compound  space group  case  functional  result
Sn3InAg4Ca2  P-4m2  -  r2SCAN  absorption cross section per particle volume (C_abs/V) for a small sphere immersed in water, 400 to 700 nm 22 μm²/μm³; absorption cross section per particle volume (C_abs/V) for a small sphere immersed in water, 700 to 1350 nm 6.2 μm²/μm³
Rh5TiHf2  Pbam  -  r2SCAN  reflectivity for light of wavelength 450 nm 48 %; reflectivity for light of wavelength 550 nm 50 %; reflectivity for light of wavelength 633 nm 53 %; reflectivity for light of wavelength 650 nm 53 %
aluminate sodalite Al6Cd4O12Te  -  negative charge carriers (e⁻)  r2SCAN + spin-orbit coupling  Seebeck coefficient at 300 K and a carrier concentration of 1e+18 cm⁻³ -358 μV K⁻¹; Seebeck coefficient at 300 K and a carrier concentration of 1e+19 cm⁻³ -173 μV K⁻¹; Seebeck coefficient at 300 K and a carrier concentration of 1e+20 cm⁻³ -50 μV K⁻¹
Sn2Ga14In13P27  R3  -  r2SCANh  theoretical band gap including spin-orbit coupling 1.38 eV; density 4.54 g/cm³; E_compound − E_competing phases 64 meV/atom
Sc2Sr3Ge3O12  Ia-3d  temperature: 300  Boltzmann equation in PET-MAD, on a structure that the potential relaxed and DFT didn't  κC/(κP + κC) at 300 K (phonon BTE, ML potential) 13.56 %; MLIP-BTE ratio of four-phonon to total scattering for heat-conducting modes at T = 300 K 3.2 %; κ-weighted median phonon MFP (MLIP, BTE, 300 K) 77.5 nm; κph(300 K) along a from Boltzmann transport with a machine-learned force field 6.47 W m⁻¹ K⁻¹; lattice contribution to the thermal conductivity along b at 300 K (Boltzmann transport, ML interatomic potential) 6.47 W m⁻¹ K⁻¹; κph ∥ c (300 K, BTE, ML potential) 6.47 W m⁻¹ K⁻¹
KMgNiCl6  C2  -  r2SCAN+U+rVV10 shifted to the HSE06 gap  index of refraction along b at a wavelength of 589 nm 1.02; refractive index at 589 nm for light polarized at 39° to a 1.25; refractive index (589 nm, 36° from c) 1.68
(012) C8H4ClN2OTl surface  P2_1/c  terminated by H over 2 H (out of TlH2), Tl (out of TlH2) and C, from the bulk band edges  r2SCAN+rVV10  surface EA 2.67 eV
CrRbS2  R3m  (10-10) plane strained biaxially by +2%  revTPSS  maximum local spin moment 3.012 μB
(110) CrMo3Nb4 surface  P4/mmm  slab thickness = 4.5 Å  SOGGA  average DOS within approximately ±0.2 eV of the Fermi level 1.396 states/eV per atom; near-EF spin polarization -2.23 %; maximum local spin moment 1.394 μB
SnSi7  P3m1  -0.8% uniaxial strain along [1-100]  PBEsol  theoretical energy gap 0.00 eV
InPtTb  P-62m  -  r2SCAN  unscreened Drude ħω_p 3.84 eV; minimum principal-axis bare plasma energy ħω_p,min 3.12 eV; lowest bulk plasmon energy 14.11 eV; total solar absorptance of an opaque surface 46 %; fraction of daylight transmitted by a 10-nm-thick film 24 %; hyperbolic window width 0.00 eV
GeSiAsP  P3m1  -  r2SCAN+rVV10  Si–P nearest-neighbor distance 2.31 Å; Ge–Si nearest-neighbor distance 2.38 Å; Ge–As nearest-neighbor distance 2.40 Å
AlRu7  Fm-3m  -  v2-sregTM  average DOS within approximately ±0.2 eV of the Fermi level 1.143 states/eV per atom
As2Se2S  C2/m  -  r2SCAN+rVV10  bulk elastic modulus 25 GPa
Mg5SiSb2  R-3m  -  HSE06  theoretical smallest direct gap 1.87 eV
TiCr4La4BaO15  Cmmm  -  r2SCAN+U  elastic stiffness C11 347 GPa; elastic stiffness C12 132 GPa; elastic stiffness C13 103 GPa; elastic stiffness C22 354 GPa; elastic stiffness C23 102 GPa; elastic stiffness C33 370 GPa